With SevenNet-0 (machine-learned potential), we obtain for rhombohedral silver sodium tin bromide AgNaSn2Br6 in R3 (with the lattice vectors of AgNaSn2Cl6) a lowest optical phonon at the zone centre (negative if imaginary) of 21.97 cm⁻¹.
Calculations on monoclinic calcium chromium nitride Ca2CrN2 in C2/m with r2SCAN meta-GGA yield a lowest optical phonon at the zone centre (negative if imaginary) of 144.4 cm⁻¹.
Calculations on 2H-ScCuO2 in P63/mmc (+2% uniaxial strain along [0001]) with DFT (PBEsol) yield a lowest optical phonon at the zone centre (negative if imaginary) of 59.07 cm⁻¹, a mean electronic relative permittivity of 6.120, a long-wavelength refractive index (mean over directions) of 2.474 and a birefringence (extraordinary less ordinary index) of -0.150.
Calculations on LaMnSiN in P4/nmm with DFT (PBEsol) yield a lowest optical phonon at the zone centre (negative if imaginary) of 101.5 cm⁻¹.
Calculations on L12 MnNi3 in Pm-3m (-2% uniaxial strain along [001]) with MEAM (force field) yield a lowest optical phonon at the zone centre (negative if imaginary) of 205.9 cm⁻¹.
Calculations on tetragonal Rb2NbO3F in I4mm with SevenNet-0 (machine-learned potential) yield a lowest optical phonon at the zone centre (negative if imaginary) of -113.5 cm⁻¹.
With DFT (PBEsol), we obtain for orthorhombic barium cadmium bismuth antimonide Ba2Cd6BiSb in Amm2 (with the lattice vectors of Ba2In6BiSb) a lowest optical phonon at the zone centre (negative if imaginary) of 34.38 cm⁻¹.
With HSE06 hybrid DFT, we obtain for tetragonal vanadium antimonide VSb2 in I4/mcm (with the lattice vectors of FeSb2) a lowest optical phonon at the zone centre (negative if imaginary) of 100.7 cm⁻¹.
With DFT (PBEsol), we obtain for rhombohedral ordered GaP0.4As0.4Sb0.2 in R3m (ε_biax = +1% in the (10-10) plane) a lowest optical phonon at the zone centre (negative if imaginary) of 38.15 cm⁻¹.
With PET-OMAD-S+D3(BJ) (machine-learned potential), we obtain for β-As2Te3 in R-3m ((0001)-plane biaxial strain: +1.6%, cell clamped out of plane) a lowest optical phonon at the zone centre (negative if imaginary) of 59.70 cm⁻¹.
With PET-OMat-S (machine-learned potential), we obtain for tetragonal platinum indium phosphide Pt5InP in P4/mmm a lowest optical phonon at the zone centre (negative if imaginary) of 52.07 cm⁻¹.
With DFT (PBEsol), we obtain for orthorhombic Ca2Bi3 intermetallic in Immm a lowest optical phonon at the zone centre (negative if imaginary) of 27.16 cm⁻¹.